Ga₂MoTi₅ (P4̄m2) | r²SCAN | colour CIELAB (L*): 81 | colour CIELAB (a*): 1 | colour CIELAB (b*): 4 | colour CIELAB (C*): 4
Ga₂IrNi (P4/mmm) | r²SCAN | bulk modulus: 205 GPa
PtSrSbO₆ (P312) | r²SCAN | rms displacement at 298 K (O, c): 0.099 Å | rms displacement at 298 K (O, perpendicular to c): 0.092 Å
ZrNiSi (I4/mmm) | GGA-PBEsol | lowest optical phonon at the zone centre (negative if imaginary): 153.5 cm⁻¹ | resistivity from phonons at 300 K (in the basal plane): 31.14 μΩ cm | resistivity from phonons at 300 K (along c): 13.36 μΩ cm | electron-phonon coupling constant λ: 0.312 | electrons' mean free path at 300 K: 6.635 nm
ordered LaPd₂As₀.₅P₁.₅ (P4̄m2) | r²SCAN | plasma frequency: 3.91 eV | rms Fermi velocity: 6.01 ×10⁵ m/s | resistivity times mean free path: 19.9 ×10⁻¹⁶ Ω m² | lowest plasma frequency: 2.73 eV | highest plasma frequency: 4.39 eV | resistivity times mean free path along best axis: 15.5 ×10⁻¹⁶ Ω m²
NbCl₃I (C2/m) | rVV10 | computed widest gap near the Fermi level: 0.918 eV | computed gap between filled and empty levels: 0.918 eV
SrLiSbS₃ (P2₁/c) | r²SCAN | rms displacement at 298 K (Li, a): 0.179 Å | rms displacement at 298 K (Li, b): 0.160 Å | rms displacement at 298 K (Li, c): 0.172 Å | rms displacement at 298 K (Sr, a): 0.111 Å | rms displacement at 298 K (Sr, b): 0.117 Å | rms displacement at 298 K (Sr, c): 0.121 Å
ordered Hg₀.₅Cd₀.₂₅Zn₀.₂₅S (I4̄), temperature: 600, bands: hse06, carriers: electrons, doping: 19 | r2SCAN's bands fitted to HSE06's (with spin-orbit coupling) | band gap of the bands used, in HSE06 with spin-orbit coupling: 1.46 eV
Na₂PtO₂(010) with a RuO₂(110) overlayer | r2SCAN+rVV10 with HSE06 band edges (remark: this method failed a lab check: a barrier's change between two metals on one substrate) | electron barrier: 2.56 eV | hole barrier: 0.627 eV
HgAlSCl (P3m1) | r2SCAN+D3(BJ) | lowest optical phonon at the zone centre (negative if imaginary): 23.77 cm⁻¹
SnMg₂F₆ (P3̄1m) | r²SCAN | electron mass (in the ab plane): 0.82 m_e | electron mass (along c): 0.72 m_e
Hf3ZrO8 (P-4m2), -2.25% biaxial strain in the (100) plane, other dimensions held | r²SCAN | energy relative to the unstrained cell: 16.07 meV/atom | mean in-plane stress, positive in tension: -10.94 GPa
In₂NiSc (Cmcm) | r²SCAN | quadrupole coupling size (Ni): 8.69 MHz | highest NQR line (Ni): 4.82 MHz | field gradient Vzz (In): 8.20 ×10²¹ V/m² | field gradient's asymmetry (In): 0.01 | quadrupole coupling size (In): 153 MHz | highest NQR line (In): 25.5 MHz
Pd₅Sr₂Sb₂ (P4/mmm) | r²SCAN | field gradient Vzz (Sb): 19.1 ×10²¹ V/m² | field gradient's asymmetry (Sb): 0.00 | quadrupole coupling size (Sb): 250 MHz | highest NQR line (Sb): 75.1 MHz
Ga₆Sr₅O₁₄(001) slab (P2₁/c), outermost layer half a layer of Sr, subsurface Sr, from the bulk band edges | HSE | surface electron affinity: -1.02 eV
Ho₄Sb₃ (I4̄3d) | r2SCAN+rVV10 | wavelength (dip in reflectance): 570 nm | reflectance (dip in reflectance): 33 %
NbAs₆O₁₂ (R3̄) | r²SCAN | density: 4.288 g/cm³ | mean distance to the nearest neighbour: 1.794 Å | lattice constant a: 10.26 Å | lattice constant c: 9.363 Å | mean distance from the As site to its 7 nearest neighbours: 2.548 Å
TaZrC₂ (R3̄m) | PBEsol with spin–orbit coupling | electron phonon coupling lambda: 0.52 | three lowest branches share of lambda: 39 % | superconducting temperature: 2.7 K | superconducting temperature anisotropic: 2.8 K | superconducting temperature by McMillan's formula: 3.3 K | superconducting temperature by Allen and Dynes formula: 3.4 K
GaVMoO6 (P42nm) | r2SCAN+U | net moment: 0.00 μB/atom
RbH₂PO₂ (Pnma), free carriers (electrons) | r2SCAN with spin–orbit coupling | Seebeck coefficient at 300 K (doping 1e+18 per cm³): -595 μV/K | Seebeck coefficient at 300 K (doping 1e+19 per cm³): -398 μV/K | Seebeck coefficient at 300 K (doping 1e+20 per cm³): -208 μV/K | Seebeck coefficient at 300 K (doping 1e+21 per cm³): -61 μV/K
Sn2NbCl8 (C2/m) | r2SCAN+rVV10 shifted to the HSE06 gap | refractive index at long wavelengths: 2.11 | electronic permittivity: 4.43 | refractive index at 589 nm: 2.21 | birefringence at long wavelengths: 0.071 | birefringence at 589 nm: 0.162 | onset of direct absorption at 1 per μm: 1.73 eV
C15H15ClN2O3 (P-1) | r2SCAN with spin–orbit coupling | r2SCAN gap with the coupling: 3.08 eV
ordered CuTe₀.₅Se₀.₅ (R3m) | r²SCAN | interband ε2 (0.5 eV): 33 | interband ε2 (0.75 eV): 23 | interband ε2 (1 eV): 10 | interband ε2 (1.25 eV): 5.0 | interband ε2 (1.5 eV): 3.0 | interband ε2 (2 eV): 1.4
TaAgO₃ (R3c), single point on the r2SCAN geometry | DD-r2SCANH with spin-orbit coupling | computed band gap: 3.72 eV